Within DFT (PBEsol), AgSr2LiO4 (P4/mmm) is found to have a conventional cell volume (8 atoms) of 109.2 Å³.